BaCuSi4O10 (Han blue) (P4/ncc, #130); r2SCAN; m(Cu): 0.71 μB